Simulation summary

PtAl₅ (space group #140)
functional: r2SCAN meta-GGA
conventional cell volume (Z = 4): 403.0 Å³

In₄AlPAs₄ (space group #44)
functional: r²SCAN+D4
conventional cell volume: 528.9 Å³
number of formula units Z: 2
volume per atom: 26.44 Å³

SrCdSi (space group #194)
functional: HSE06 hybrid DFT
conventional cell volume (Z = 2): 160.1 Å³

La₃SnN (space group #44)
functional: DFT (PBEsol)
conventional cell volume: 273.7 Å³
number of formula units Z: 2